{"formula": "MnFe2Pt4Co5", "sg": "Pmmm", "xc": "DFT-PBEsol", "remark": "another spin order may be lower", "magnetic moment [μB per formula unit]": 17.77}